formula; space group; system; theory; remark; result
monoclinic Co2PdNb4Te12; C2/m, No. 12; -; r²SCAN+rVV10; -; total magnetic moment per atom 0.00 μB per atom
skutterudite cobalt triphosphide; -; valence-band holes; r²SCAN+SOC; The undoped crystal's own electrons and holes change the coefficient by 10 μV/K or more up to 10¹⁹ per cm³ at 300 K, up to 10¹⁹ at 600 K and up to 10²⁰ at 900 K, and the second set's often at heavier doping and lower temperature too. Those values hang on the overlap, and on giving electrons and holes the same relaxation time. r2SCAN can close a real gap. HSE06 gives these bands a gap of 0.17 eV; "maximum PF/τ at 300 K 0.96 ×10¹⁰ W/(m K² s); maximum PF/τ at 600 K 2.9 ×10¹⁰ W/(m K² s); maximum PF/τ at 900 K 5.2 ×10¹⁰ W/(m K² s)"
Ti2GaC MAX phase; P63/mmc; at 300 K; DFT (r2SCAN); -; "3rd-order/2nd-order force ratio in percent for thermal displacements with classical statistics 13; four-phonon percentage of the total scattering rate of heat-carrying phonons 7; Wigner coherence term as a percentage of total κ_L 0.00"
trigonal ZnSnWO6; P-31c, No. 163; -; r²SCAN+SOC; -; "SOC-induced valence-band spin splitting 0.00 meV; valence-band spin-splitting coefficient α 0.00 eV Å; CB spin splitting 0.00 meV; spin-splitting coefficient α_CB 0.00 eV Å"
Y4NiAu3; Amm2; -; DFT (r2SCAN); -; "density 9.11 g/cc; ΔE vs. competing phases 10 meV per atom; cohesive energy 4.73 eV atom⁻¹; DOS at E_F 0.68 per eV per atom"
LaB6 on diamond(110); -; -; DFT (r2SCAN); -; interface energy per unit area 3.97 J m⁻²
trigonal elemental selenium; P3121, No. 152; substitutional P; hybrid DFT (HSE06); -; "E(0/1-) - E_VBM 0.78 eV; E_CBM - E(0/1-) 0.79 eV"
monoclinic Sn2Si3C3; Pm, No. 6; (100) biaxial strain, ε_∥ = +1%, ε_⊥ = 0; PET-MAD-S 1.6 (machine-learned potential); -; lowest Γ-point phonon frequency excluding acoustic modes (imaginary reported as negative) 65.93 1/cm
SrCdAsI; R-3m; -; r²SCAN+rVV10; -; CBM effective mass 0.15 m_0
tetragonal ordered Cd0.2Zn0.8Se; I-4m2, No. 119; Se-site vacancy, 4f site at (0, 0.5, 0.06); DD-RSH-CAM; further charges may be stable; "E(2+/0) - E_VBM 1.28 eV; E_CBM - E(2+/0) 1.42 eV"
Tl2CdGeTe4; I-42m; holes; r²SCAN+SOC; The undoped crystal's own electrons and holes change the coefficient by 10 μV/K or more up to 10¹⁹ per cm³ at 600 K and up to 10¹⁹ at 900 K, and the second set's often at heavier doping and lower temperature too. Those values, of which some even have their sign reversed, hang on the gap, and on giving electrons and holes the same relaxation time. r2SCAN usually makes a gap too narrow. HSE06 gives these bands a gap of 0.59 eV; "maximum power factor divided by relaxation time at 300 K with a Seebeck coefficient magnitude of at least 100 μV/K 3.8 ×10¹⁰ W/(m K² s); maximum power factor divided by relaxation time at 600 K with a Seebeck coefficient magnitude of at least 100 μV/K 9.0 ×10¹⁰ W/(m K² s); maximum power factor divided by relaxation time at 900 K with a Seebeck coefficient magnitude of at least 100 μV/K 18 ×10¹⁰ W/(m K² s)"
monoclinic ZnZrNb2O8; P2, No. 3; Li substituting for Zn; r²SCAN with HSE06 band edges; -; "zero-phonon line for electron capture in charge state 0 3.91 eV; Franck–Condon relaxation energy on electron trapping by the 0 charge state 1.07 eV; mean phonon energy E_ph for capture of an electron by the 0 charge state 61 meV; lower limit of the Huang-Rhys parameter for electron capture at q = 0 17.5; classical NMP barrier (e⁻ capture, initial charge state 0) 1.88 eV; peak photon energy emitted if electron capture by the 0 charge state is radiative 2.84 eV"
triclinic C6H2B2Cl2O4; P-1, No. 2; at a pressure of 2 GPa; DFT-LDA; -; CBM effective mass 1.32 m_0
NiTi/a-ZrO2; -; -; DFT (r2SCAN); "a learned potential made the glass; this method failed a lab check: effective work function on HfO₂"; metal gate effective work function 3.860 eV
triclinic C6H20Br2N2O2; P-1, No. 2; -; r²SCAN+rVV10; -; "Pugh's ductility index (B/G) 2.21; longitudinal sound velocity 3.80 km/s; shear wave velocity 2.02 km/s; average sound velocity 2.26 km/s; Debye temp. 326 K; κ_min 1.0 W/(m·K)"
germanium-tellurium-selenium glass (33 at.% Ge, 61 at.% Te and 6 at.% Se); -; -; r²SCAN with HSE06's shift; "a learned potential made the glass; this method failed a lab check: Tauc gap, between like materials"; theoretical Tauc gap 0.520 eV